compound, space group, method, result
alpha-germanium telluride, R3m, LDA, unit cell volume (hexagonal axes) 153.4 Å³; number of atoms in the cell 6
beta-zinc pyrovanadate, C2/m, LDA, volume of the conventional unit cell (Z = 2) 255.7 Å³; volume per atom 11.62 Å³